{"compound": "CuCdGe2As4", "space_group": "I-4", "system": "biaxial ε∥ = -2.4%, (001) plane", "method": "r2SCAN", "(001) out-of-plane strain [%]": 3.030}
{"compound": "CdCoO2", "space_group": "P4/nmm", "method": "SOGGA", "remark": "not the ground state", "magnetization M [μB per atom]": 0.76}
{"compound": "Sr3YCrO6", "space_group": "R-3c", "method": "r²SCAN+U", "ΔE to next VB (same spin) [eV]": 0.00}
{"compound": "MgCu4Sn-type YMgNi4", "method": "PBEsol+DMFT at 600 K with a fixed double counting, paramagnetic", "band gap of the paramagnetic state from DMFT [eV]": 0.0, "m*/m_DFT from DMFT": 1.49, "electronic specific heat coefficient γ per formula unit from dynamical mean-field theory [mJ/(mol K²)]": 14.2, "largest single-axis instantaneous local moment from dynamical mean-field theory [μB]": 0.99, "largest screened local moment along one axis from paramagnetic DMFT [μB]": 0.10}
{"compound": "C4HCl2NO2", "space_group": "P21/c", "method": "r²SCAN+rVV10", "hole effective mass along c [m0]": 2.2, "b-axis hole effective mass [m0]": 5.5}
{"compound": "BaNd2PtO5", "space_group": "P4/mbm", "system": "300 K", "method": "r2SCAN", "phonon frequency at 50% of cumulative κ_lat (grain size 100 nm) [cm⁻¹]": 81, "phonon frequency at 90% of cumulative κ_lat (grain size 100 nm) [cm⁻¹]": 346}
{"compound": "Cu2Ag3Au2", "space_group": "Cmmm", "method": "r2SCAN", "Bader partial charge averaged over Cu sites [e]": 0.27, "Bader partial charge averaged over Ag sites [e]": 0.07, "Bader partial charge averaged over Au sites [e]": -0.38}
{"compound": "CdPdF6", "space_group": "R-3", "system": "300 K", "method": "r2SCAN", "phononic part of the thermal conductivity for heat flow along the crystallographic a axis [W m-1 K-1]": 2.5, "lattice thermal conductivity along the b axis [W m-1 K-1]": 2.5, "lattice thermal conductivity along the c axis [W m-1 K-1]": 3.5}
{"compound": "Be2Si2P3As", "space_group": "P1", "system": "P1 configuration, 58% heteroatomic pairs", "method": "r²SCAN+rVV10", "harmonic mean of the directional hole effective masses [m0]": 0.320}
{"compound": "TiRuRhAl", "space_group": "F-43m", "method": "r2SCAN", "cell volume per atom [A^3/atom]": 13.8}
{"compound": "Bi12In3CrO28", "space_group": "P1", "system": "(11-1) surface", "method": "r2SCAN", "remark": "may be polar", "specific surface energy [J/m²]": 0.57}
{"compound": "LaNbRuGe2", "space_group": "I-4m2", "method": "r2SCAN", "main component Vzz of the EFG tensor at La [×10²¹ V/m²]": -9.07, "η of the EFG at La": 0.00, "La quadrupolar coupling constant CQ (absolute value) [MHz]": 45.2, "La NQR frequency ν_NQR (highest line) [MHz]": 9.69, "main component Vzz of the EFG tensor at Nb [×10²¹ V/m²]": 2.59, "η of the EFG at Nb": 0.00}